First-principles data

We ran HSE on monoclinic MgZn2Se3 (Cc, #9) and found that its theoretical E_gap is 2.79 eV.
When monoclinic Bi2CuCoO6 (P2_1/m, #11) is calculated with r2SCAN+U+rVV10, the theoretical E_gap is 0.36 eV.
We ran HSE on rhombohedral Ag3MoO3F3 (R3, #146) and found that its theoretical E_gap is 3.32 eV.
When Rh6PtCu (C2/m) is calculated with DFT-LDA, the theoretical E_gap is 0.00 eV.
We ran HSE on rhombohedral Cd2Zn2Se3Te (R3m, #160) and found that its theoretical E_gap is 1.32 eV.
We ran HSE12s on tetragonal MgBePb2As4 (I-4, #82) and found that its theoretical E_gap is 0.42 eV.
When monoclinic Cu2Au5Zn5 (C2/m, #12) is calculated with r²SCAN, the theoretical E_gap is 0.00 eV.
When tetragonal BaHo2PdO5 (P4/mbm, #127) is calculated with GW (G₀W₀@r2SCAN) (remark: 4f levels left out), the theoretical E_gap is 4.07 eV.